- WCoSi [Pnma]: r2SCAN V<sub>zz</sub>(W) 10.8 ×10²¹ V/m², quadrupole asymmetry parameter for tungsten 0.95, V<sub>zz</sub>(Co) 1.07 ×10²¹ V/m², quadrupole asymmetry parameter for cobalt 0.73, absolute value of the nuclear quadrupole coupling constant of cobalt 10.9 MHz, highest NQR transition frequency for Co 2.20 MHz
- BaFI [P-6m2]: PBEsol min. optical phonon freq. at Γ (imag. as negative) 73.53 cm^-1, lattice thermal conductivity (κ<sub>xx</sub> + κ<sub>yy</sub> + κ<sub>zz</sub>)/3 at 300 K 2.366 W m⁻¹ K⁻¹, in-plane (⊥ c) lattice thermal conductivity at 300 K 2.632 W m⁻¹ K⁻¹, κ<sub>L</sub>,c(300 K) 1.834 W m⁻¹ K⁻¹, mean phonon thermal conductivity κ<sub>ph</sub> at 300 K, excluding phonon-isotope scattering 2.371 W m⁻¹ K⁻¹